Computed values

DFT-r2SCAN run on InRuZr2 (P2/m, No. 10) finished: unscreened Drude plasma frequency ħω_p = 3.35 eV, lowest bare plasma energy over all polarisations = 2.82 eV, ħω of the lowest plasmon = 12.55 eV, opaque-surface solar absorptance α_sol = 43 %, daylight transmittance of a 10 nm film = 18 %, spectral width of the hyperbolic regime = 0.00 eV
Boltzmann equation in r2SCAN+rVV10, with Mg's mass set to 112.4 run on Mg2TeSe (R3m, No. 160), temperature: 300, mass of: Mg, mass: 112.4 finished: off-diagonal share of the phonon thermal conductivity at 300 K from r2SCAN Boltzmann transport with one atomic species assigned a different mass = 1.00 %, relative weight of four-phonon processes in the scattering of heat-conducting phonons at 300 K after changing the mass of one atomic species (r2SCAN Boltzmann transport) = 14.0 %, mean free path above which phonons carry half of the heat at 300 K (Boltzmann transport equation, r²SCAN, altered mass for one element) = 79.2 nm, r2SCAN phonon thermal conductivity in the a direction at 300 K from Boltzmann transport theory with one element's mass artificially altered = 7.54 W m⁻¹ K⁻¹, κl,b (300 K, BTE, r2SCAN, mass substitution on one element) = 7.54 W m⁻¹ K⁻¹, phonon thermal conductivity in the c direction at 300 K from the BTE with r2SCAN force constants and one element assigned a different mass = 6.73 W m⁻¹ K⁻¹
r2SCAN with HSE06 band edges run on ZnAlON (Pmc21), N vacancy, in equilibrium with the phases into which the crystal would decompose (remark: further charges may be stable) finished: defect formation enthalpy with the Fermi energy at midgap = 2.97 eV
MN12-SX run on MgGeF6 (P-31c, No. 163) finished: photon energy at which the absorption coefficient reaches 10 μm⁻¹ = 9.165 eV, reflectivity at 589 nm = 2.541 %, refractive index n (λ = 589 nm) = 1.379, k (589 nm) = 0.000, refractive index n (λ = 193 nm) = 1.440, k (193 nm) = 0.000